DFT results

Crystal & Space group & Method & Calculated energy gap between occupied and unoccupied states [eV] \\
\hline
GaB2P3 & P3m1 & rev-vdW-DF2 & 0.000 \\